Q: What does MACE-MPA-0 (machine-learned potential) give for MgNi8 in I4/mmm?
A: The unit cell volume is 205.8 Å³, the number of formula units Z is 2 and the volume per atom is 11.43 Å³.

Task: estimate the DFT-r2SCAN result for PbZnSSe in P63mc.
Answer: unit cell volume 226.1 Å³, number of formula units Z 2 and volume per atom 28.26 Å³